Calculated properties

Compound; Space group; Theory; Result
TlAl3Te5; P21; DFT-r2SCAN; "ρ 4.90 g/cm³; energy relative to competing phases 39 meV per atom; energy of cohesion 3.22 eV atom⁻¹"
Ba2Ca3Sb3As; P63/mcm, no. 193; DFT-r2SCAN; net magnetic moment μ 0.0 μ_B/atom
In4AlAs3PSb; P1; DFT-PBEsol; energy relative to the composition-weighted average of In4AlP4Sb and In4AlAs4Sb in their I-4 forms 0.899 meV per atom
BiSbOS2; P21/m, no. 11; r2SCAN+rVV10; "largest principal effective mass of holes 17.64 m_0; splitting between the top two valence bands at the VBM 0.13 eV; closest approach in energy of the next band to the lowest conduction band in the vicinity of the CBM 0.09 eV; minimum splitting between the top two valence bands near the VBM 0.07 eV; average in-plane hole effective mass 0.15 m_0"
LiSc2Al9; P4/mmm, no. 123; DFT-PBE; "ρ 2.77 g/cm³; energy relative to competing phases 3 meV per atom; energy of cohesion 3.73 eV atom⁻¹; N(E_F) 0.33 per eV per atom"
TiNbN2; R-3m; DFT-r2SCAN; "solar absorption efficiency of a flat surface 17 %; localised surface plasmon Q factor (−ε_1/ε_2) for 633 nm light 2.60; reflectivity at 633 nm 85 %; luminous transmittance in daylight (10 nm film) 45 %; absolute reflectance anisotropy between polarizations at 633 nm 3 points; middle principal plasma frequency normalised by the highest 1"
CsRhSe2; R-3m, no. 166; r2SCAN+rVV10; formation energy -0.8 eV atom⁻¹
SiPN3; Cc; DFT-r2SCAN; formation energy -0.8 eV atom⁻¹